Computed values

At the DFT (r2SCAN) level, YSc2Ru (P4/mmm) shows a Ru-site Vzz of 6.99 ×10²¹ V/m², an electric field gradient asymmetry η at the ruthenium nucleus of 0.00, a Ru quadrupolar coupling magnitude of 77.8 MHz and a highest-frequency Ru NQR line of 23.3 MHz.
At the OFR2 level, Ta3NbRh4In2 (Amm2) (+0.8% biaxial strain in the (010) plane) shows a DOS within ~0.2 eV of EF of 0.738 states/eV per atom.
According to r²SCAN+rVV10, YSc3Te2 (C2/m) has a μ0M of 0.084 T and a P(EF) of -8 %.
According to DFT (r2SCAN), Zn6GaAl12 (R-3) has a Fermi-level DOS projected onto Zn 3d orbitals (per eV per Zn atom) of 0.016, a Fermi-level DOS projected onto Ga 4s orbitals (per eV per Ga atom) of 0.11, a Fermi-level DOS projected onto Ga 4p orbitals (per eV per Ga atom) of 0.23 and a Fermi-level DOS projected onto Al 3p orbitals (per eV per Al atom) of 0.27.